TlScSeS (space group R3m) by r2SCAN+rVV10 => avg. Bader vol. (Tl) 28.5 Å3, avg. Bader vol. (Sc) 10.4 Å3, avg. Bader vol. (Se) 30.0 Å3, avg. Bader vol. (S) 28.4 Å3
PrBO3 (space group Pnma) by r²SCAN => avg. Bader vol. (Pr) 16.6 Å3, avg. Bader vol. (B) 1.5 Å3, avg. Bader vol. (O) 14.0 Å3